Computed values

DFT-r2SCAN predicts that Cr<sub>4</sub>MoNb in F-43m, #216 has a site moments (Nb) of 0.09 μB, a site moments (Mo) of 0.12 μB and a site moments (Cr) of 0.20 μB.
DFT-r2SCAN predicts that europium(II,III) sulfide (Eu<sub>3</sub>S<sub>4</sub>) in I-43d, #220 has a site moments (Eu) of 6.47 μB and a site moments (S) of -0.19 μB.
r2SCAN+U predicts that SnNpK<sub>2</sub>Cl<sub>8</sub> in P2/m, #10 has a site moments (Np) of 2.88 μB.
DFT-r2SCAN gives PdAg<sub>7</sub>F<sub>12</sub> in R-3, #148 a site moments (Pd) of -0.03 μB.
DFT-r2SCAN gives MnTiN2 in I41/amd a site moments (Mn) of 3.45 μB, a site moments (Ti) of -0.15 μB and a site moments (N) of 0.05 μB.
r2SCAN+U gives Na₂PuBr₆ in Pnnm, No. 58 a site moments (Pu) of 4.03 μB.
DFT-r2SCAN gives CeCoAl₄ in Pmma, No. 51 a site moments (Ce) of 0.91 μB and a site moments (Co) of 0.04 μB.
DFT-r2SCAN gives UTeF in P-6m2 a site moments (U) of 2.47 μB and a site moments (Te) of -0.05 μB.